Computed values

We ran DFT-r2SCAN on orthorhombic Pt4Pd (Immm) and found that its volume of the conventional unit cell (Z = 2) is 152.2 Å³ and its volume per atom is 15.22 Å³.